Simulation summary

| crystal | symmetry | system | experimental value | theory | remark | result |
|---|---|---|---|---|---|---|
| bismuth silicon oxide (Bi12SiO20) | I23 | - | - | r2SCAN meta-GGA | - | heat capacity at constant volume (50 K) 211 J/(mol K); heat capacity at constant volume (100 K) 380 J/(mol K); heat capacity at constant volume (200 K) 578 J/(mol K); heat capacity at constant volume (298 K) 676 J/(mol K); heat capacity at constant volume (600 K) 779 J/(mol K); heat capacity at constant volume (1000 K) 805 J/(mol K) |
| Pd3Te2 | Cmcm | - | - | r²SCAN, harmonic | - | upper-to-lower edge frequency ratio of the lowest phonon band gap (r2SCAN, 1 if no gap) 1; r2SCAN-calculated energy of zero-point motion 19.2 meV per atom; vib. entropy (298 K, r2SCAN) 223.5 J/(mol K) |
| amorphous Al53Si29B18 oxide | - | - | - | r²SCAN+rVV10 | a learned potential made the glass | S_vib(300 K) 1.62 k_B per atom; zero-point energy 102 meV per atom |
| ErZnSn2 | P4/nmm | - | - | r2SCAN meta-GGA | 4f levels left out | energy above the convex hull 31 meV per atom; density of states at the Fermi level 0.38 per eV per atom; unrenormalized Sommerfeld coefficient γ0 3.64 mJ/(mol K²); ρ_calc 8.60 g cm⁻³; formation energy with SOC -0.453 eV atom⁻¹ |
| DyCo2Ge2(100) surface | I4/mmm | 3.9 Å film | - | PBEsol+DMFT | - | γ 15.305 mJ/(mol K²) |
| boron disulfide (BS2) | P21/c | - | - | r²SCAN+rVV10 | - | S_vib(50 K) 8.7 J/(mol K); S_vib(100 K) 22.8 J/(mol K); S_vib(200 K) 47.1 J/(mol K); S_vib(298 K) 66.3 J/(mol K); S_vib(600 K) 108.9 J/(mol K); S_vib(1000 K) 144.6 J/(mol K) |
| FeIr3 | Imm2 | - | FeIr3 (chengdeite, Pm-3m): density = 19.3 g/cm³ (X-ray density) | r2SCAN meta-GGA | - | energy above the convex hull 1 meV per atom; cohesive energy Ec 6.62 eV atom⁻¹; density of states at the Fermi level 0.64 per eV per atom; unrenormalized Sommerfeld coefficient γ0 6.00 mJ/(mol K²); ρ_calc 18.99 g cm⁻³; formation energy with SOC -0.113 eV atom⁻¹ |
| NiCrSe4 | P2/m | - | - | r²SCAN+rVV10 | - | energy above the convex hull 42 meV per atom; cohesive energy Ec 3.72 eV atom⁻¹; density of states at the Fermi level 0.39 per eV per atom; unrenormalized Sommerfeld coefficient γ0 5.52 mJ/(mol K²); ρ_calc 6.11 g cm⁻³ |